DFT-r2SCAN run on Zr2FeNi3 (R-3m) finished: conventional cell volume (hexagonal axes) = 255.4 Å³, number of formula units Z = 3
HSE06+D3 run on rhombohedral Mg2PoBr2 (R-3m, no. 166) finished: conventional cell volume (hexagonal axes) = 396.0 Å³, number of atoms in the cell = 15
DFT-PBEsol run on rhombohedral Ga3InAs2Sb2 (R3m, no. 160) finished: conventional cell volume (hexagonal axes, 24 atoms) = 647.8 Å³
PET-OMat-S+D3(BJ) (machine-learned potential) run on monoclinic Sb4SeTe5 (Cm, no. 8) finished: conventional cell volume = 617.1 Å³, number of formula units Z = 2